First-principles data

- BaSrH2N2 [Amm2]: PBEsol cell volume per atom 16.2 Å^3/atom
- Li2CoI4 [I-42m]: r²SCAN+U+rVV10 cell volume per atom 34.2 Å^3/atom